Calculated properties

According to DFT-r2SCAN, Ba2Mg3Pt2 in C2/m, no. 12 has an interband ε2 (0.5 eV) of 55, an interband ε2 (0.75 eV) of 43, an interband ε2 (1 eV) of 33, an interband ε2 (1.25 eV) of 28, an interband ε2 (1.5 eV) of 20 and an interband ε2 (2 eV) of 12. According to DFT-r2SCAN, Cu5Ge in Cmmm, no. 65 has an interband ε2 (0.5 eV) of 105, an interband ε2 (0.75 eV) of 33, an interband ε2 (1 eV) of 18, an interband ε2 (1.25 eV) of 14, an interband ε2 (1.5 eV) of 9.9 and an interband ε2 (2 eV) of 8.0. At the DFT-r2SCAN level, Ga3In4Zn in C2/m, no. 12 shows an interband ε2 (3 eV) of 6.1 and an interband ε2 (5 eV) of 1.3. According to r2SCAN+rVV10, 1T'-TaTe2 has an interband ε2 (3 eV) of 9.2 and an interband ε2 (5 eV) of 11. At the DFT-r2SCAN level, B2F8In3 in R-3m, no. 166 shows an interband ε2 (0.5 eV) of 0.00, an interband ε2 (0.75 eV) of 0.02, an interband ε2 (1 eV) of 2.7, an interband ε2 (1.25 eV) of 3.8, an interband ε2 (1.5 eV) of 3.5 and an interband ε2 (2 eV) of 3.2. At the DFT-r2SCAN level, ZrTaCo in Fddd shows an interband ε2 (0.5 eV) of 106, an interband ε2 (0.75 eV) of 90, an interband ε2 (1 eV) of 64, an interband ε2 (1.25 eV) of 46, an interband ε2 (1.5 eV) of 39 and an interband ε2 (2 eV) of 23. According to DFT-r2SCAN, ordered Ba0.5Ca0.5Ga2 in Imm2, no. 44 has an interband ε2 (3 eV) of 21 and an interband ε2 (5 eV) of 4.7. At the DFT-r2SCAN level, Ag10Ga2Sr in Fmmm, no. 69 shows an interband ε2 (3 eV) of 4.6 and an interband ε2 (5 eV) of 4.0.